Simulation summary

NaVO(PO4) (P21/c, No. 14); r2SCAN+U; elastic constant C46: 13.6 GPa
BeSnP2 (I-42d), Bi on Sn's site; r2SCAN, against HSE06's band edges; defect donor level below the conduction band edge: 0.90 eV; acceptor level above the VBM: 1.27 eV; min(ET − EV, EC − ET) for the deepest defect level: 0.75 eV
SrPb (Cmcm, No. 63); r2SCAN; Fermi-level DOS projected onto Sr 4d orbitals (per eV per Sr atom): 0.32; Fermi-level DOS projected onto Pb 6s orbitals (per eV per Pb atom): 0.030; Fermi-level DOS projected onto Pb 6p orbitals (per eV per Pb atom): 0.27
SiSeBr2 (Pna21); r2SCAN; G-modulus: 4 GPa; elastic modulus (E): 10 GPa
Bi7Ta3O18 (C2/m, No. 12); r2SCAN; optical dielectric constant calculated with r2SCAN: 5.73
Sr2MgGa7 (P-4m2, No. 115); r2SCAN; E_form: -0.47 eV per atom
A-type Sm2O3, T = 300 K; r2SCAN; frequency below which phonons contribute 50% of κL in 100 nm grains: 91 cm^-1; frequency below which phonons contribute 90% of κL in 100 nm grains: 357 cm^-1
NbFe2Ni8 (C2/m, No. 12); PET-OMat-S (machine-learned potential) (remark: without LO-TO splitting); maximum zone-center phonon frequency (no LO-TO splitting): 261 cm^-1